{"compound": "(101) NaPt2Ga4 surface", "space_group": "#62", "method": "RPBE", "energy of hydrogen adsorption with the revised Perdew–Burke–Ernzerhof (RPBE) functional [eV]": 0.069, "RPBE E_ad(CO) [eV]": -0.54, "H adsorption energy minus CO adsorption energy (RPBE) [eV]": 0.61}